First-principles data

Within DFT (r2SCAN), ordered Na$_{2}$Sr$_{2}$Zr$_{0.5}$Ti$_{0.5}$O$_{5}$ [P4] is found to have an in-plane strain for the best match to the Si(001) substrate without symmetry breaking of 0.3 %, a minimum coincidence cell area A$_{min}$ on Si(001) (misfit ≤ 2%) of 59 Å², an epitaxial strain on Si(001) (best simple symmetry-preserving lattice match) of 0.3 % and a lattice mismatch strain with Si(001) at the best simple match of 0.3 %.